{"formula": "K4SrU3O12", "sg": "Im-3m", "xc": "r²SCAN, of the electrons alone, at long wavelengths", "birefringence δ": 0.000, "index of refraction": 2.015}
{"formula": "lanthanum oxysulfate", "sg": "C2/c", "xc": "r²SCAN, of the electrons alone", "birefringence δ": 0.073, "index of refraction": 1.894}